HSE06 + spin-orbit coupling predicts that p-type carriers in AgCuAl₂O₄ (P6̄m2) has a Seebeck coefficient S at T = 900 K and doping concentration 1e+18 cm⁻³ of 843 μV K⁻¹, a Seebeck coefficient S at T = 900 K and doping concentration 1e+19 cm⁻³ of 644 μV K⁻¹, a Seebeck coefficient S at T = 900 K and doping concentration 1e+20 cm⁻³ of 446 μV K⁻¹ and a Seebeck coefficient S at T = 900 K and doping concentration 1e+21 cm⁻³ of 243 μV K⁻¹.

r2SCAN + spin-orbit coupling predicts that p-type carriers in BaZn(SeO₄)₂ (R3̄) (remark: The holes are so heavy that they may hop rather than move in bands, which the calculation assumes) has a Seebeck coefficient S at T = 900 K and doping concentration 1e+18 cm⁻³ of 882 μV K⁻¹, a Seebeck coefficient S at T = 900 K and doping concentration 1e+19 cm⁻³ of 683 μV K⁻¹, a Seebeck coefficient S at T = 900 K and doping concentration 1e+20 cm⁻³ of 485 μV K⁻¹ and a Seebeck coefficient S at T = 900 K and doping concentration 1e+21 cm⁻³ of 286 μV K⁻¹.